monoclinic Br₂CrI (C2), alternating spin-up and spin-down (001) planes | HSE12 (remark: doubtful: it includes the strain energy of another functional's geometry) | total energy with respect to the ferromagnetically initialized calculation: -1.11 meV per Cr atom